Crystal	Symmetry	Theory	Result
MgHg3S2Se2	#42	r²SCAN	conventional cell volume 859.0 Å³; number of formula units Z 4; volume per atom 26.84 Å³
Ca2CdCrO5	Cc	PBE+U	volume of the unit cell 531.4 Å³; number of atoms in the cell 36